compound	symmetry	case	method	remark	result	observed
hexagonal TiB2(10-12) on top of cubic TaC(100)	-	-	r2SCAN+rVV10	-	work of separation (WoS) 4.16 J/m^2; shortest interfacial contact distance 1.63 Å; contact potential difference Φ(TiB2) − Φ(TaC) -0.16 eV	-
HgPdF4	#14	-	r²SCAN	-	Néel point 116 K; mean-field critical temperature 218 K; paramagnetic Curie–Weiss temperature -229 K; magnon bandwidth 56 meV; maximum magnon velocity 24 km/s; velocity of the slowest spin waves 5.5 km/s	-
rhombohedral nickel carbide	-	uniaxially strained by +2% along [11-20]	PBEsol	-	frequency of the lowest Γ-point optical mode (negative values denote imaginary frequencies) 130.9 cm^-1	-
C22H24O2	#2	-	r2SCAN+rVV10	-	conduction-band density-of-states effective mass 6.0 mₑ; electron effective density of states (Nc) at 300 K 3.7e+20 cm⁻³; CB1–CB2 separation 1.15 eV; effective mass of a hole (m*_h) 15 mₑ; density-of-states mass m_d* for holes 15 mₑ; N_v at 300 K 1.5e+21 cm⁻³	-
Ba2Cu2Cd2S5	#12	uniaxially strained by -1% along [001]	PBEsol	-	frequency of the lowest Γ-point optical mode (negative values denote imaginary frequencies) 36.38 cm^-1	-
B2PS	P-3m1	-	derived from diffusion Monte Carlo on cohesion (with LDA's fixed nodes) and from the RPA on formation and cohesion (on r2SCAN's orbitals)	-	amount by which the random phase approximation underestimates the cohesive energy 0.27 eV per atom	-
SrFeIrO6	P312	-	r2SCAN+U	-	average net Bader charge per Sr atom 1.71 e; average net Bader charge per Fe atom 1.96 e; average net Bader charge per Ir atom 2.31 e; average net Bader charge per O atom -1.00 e	-
Ba4Pt2Se	#166	-	r2SCAN+rVV10	-	density 6.28 g/cm3; energy of cohesion 4.56 eV per atom; DOS at E_F 0.278 per eV per atom	-
CaZn2Sb2	#164	antimony self-interstitial (Sb_{i}), optimal growth conditions for forming the defect	r2SCAN+rVV10 with HSE06 band edges	further charges may be stable	defect formation enthalpy with the Fermi energy at midgap 2.55 eV	-
B4 magnesium selenide	-	(10-10) in-plane biaxial strain of -4.5%, no out-of-plane cell relaxation	PBEsol	-	frequency of the lowest Γ-point optical mode (negative values denote imaginary frequencies) 42.12 cm^-1	-
TiV3O9	#15	-	r²SCAN	-	μ_Ti 0.09 μB	-
CoSnO3	R3c	-	r2SCAN+U and PBEsol+U	-	highest longitudinal-optic (LO) polar mode frequency 682 cm^-1	-
K2Ca3Si3O10	#2	-	r²SCAN	-	45 component of the elastic stiffness tensor in Voigt notation -4.7 GPa; 46 component of the elastic stiffness tensor in Voigt notation -5.2 GPa; 56 component of the elastic stiffness tensor in Voigt notation -7.9 GPa	-
VCo3Al2	#123	-	PBEsol	without LO-TO splitting	highest optical phonon frequency at Γ 373 cm^-1	-
Fr2CuMoCl6	#225	-	r2SCAN+U+rVV10	-	calculated minimum direct band gap 1.70 eV; calculated energy gap including spin-orbit interaction 1.35 eV	-
amorphous Si0.7La0.3O1.13N0.48 on top of 4H-SiC	-	-	r²SCAN	a learned potential made the glass	density of the dielectric 3.90 g/cm3; ion-clamped dielectric constant of the insulator 3.31	-
Cs2MnTe3	#63	-	r2SCAN+rVV10	-	net spin moment 0.0 μB per atom	-
BaAu3P	#63	-	r²SCAN	-	Fermi-level DOS projected onto Ba 5d orbitals (per eV per Ba atom) 0.47; Fermi-level DOS projected onto Au 5d orbitals (per eV per Au atom) 0.12; Fermi-level DOS projected onto P 3p orbitals (per eV per P atom) 0.58	-
RbIn3Cr2O8(OH)6	#166	-	r²SCAN	-	ratio of bulk to shear moduli (K/G) 1.44; compressional wave velocity 4.31 km/s; transverse speed of sound 2.59 km/s; average speed of sound 2.86 km/s; θ_D 369 K; κ_ph,min 0.99 W m⁻¹ K⁻¹	-
Na2BaAl4Si4	#139	-	r²SCAN	-	calculated bandgap 0.0 eV	-
RhSnS4	#12	-	r2SCAN+rVV10	-	avg. Bader vol. (Rh) 13.7 Å3; avg. Bader vol. (Sn) 14.7 Å3; avg. Bader vol. (S) 22.8 Å3	-
zincblende zinc(II) oxide	-	-	DD-RSH-CAM with spin-orbit coupling	-	offset of the lowest direct gap above the band gap calculated with DD-RSH-CAM 0.00 eV	-
CuPtF6	Cc	at 300 K	r²SCAN	-	cubic anharmonicity of the forces at classical thermal amplitudes as a percentage of the harmonic term 17; 4ph percentage of the scattering rate of heat-carrying modes 9; percentage contribution of tunneling to thermal conductivity 13	-
ordered Hf0.5Ti0.5Se2	#10	-	r2SCAN+rVV10	-	exfoliation energy (E_exf) 20.2 meV/Å²; per-atom exfoliation energy 78 meV atom⁻¹; ionisation energy of the monolayer 5.58 eV; depth of the monolayer conduction band minimum below the vacuum level 5.41 eV	-
FrMgI3	#194	-	r2SCAN+rVV10	-	bulk modulus 15 GPa	-
BaTiO3	Amm2	-	HSE06	-	calculated bandgap 3.6 eV	BaTiO3 (tetragonal, P4mm): band gap 3.3 eV
CrPt3S8	#12	-	rev-vdW-DF2	-	⟨d⟩ from the S site to its 3 NNs 2.396 Å	-
Zr2Ni2Si	C2/c	-	r²SCAN	-	Fermi-level DOS projected onto Zr 4d orbitals (per eV per Zr atom) 1.14; Fermi-level DOS projected onto Ni 3d orbitals (per eV per Ni atom) 0.53; Fermi-level DOS projected onto Si 3p orbitals (per eV per Si atom) 0.35	-
Eu2Te4O11	#15	-	r2SCAN shifted to the HSE06 gap	-	n(0) 2.08; electronic part of the relative permittivity (ε_el) 4.31; refractive index at a wavelength of 589 nm 2.21; birefringence in the long-wavelength limit 0.166; birefringence at 589 nm 0.168; direct optical absorption onset E_onset at 1 μm⁻¹ 2.62 eV	-
KInCr2O8	R-3	-	r²SCAN	-	abs(C_Q) for In 14.1 MHz; highest In NQR frequency 2.36 MHz; main component V_zz of the EFG tensor at Cr -0.46 ×10²¹ V/m²; EFG asymmetry parameter η at the Cr site 0.00; abs(C_Q) for Cr 1.67 MHz; highest Cr NQR frequency 0.833 MHz	-
F-43m InAs(110) on R-3m NaScO2(10-14)	-	-	r2SCAN+rVV10 with HSE06 band edges	-	valence-band edge of InAs above that of NaScO2 2.04 eV; conduction-band edge of InAs above that of NaScO2 -3.45 eV	-
FeTi4S8	#12	-	r2SCAN + SOC	-	spin magnetization 0.12 T	-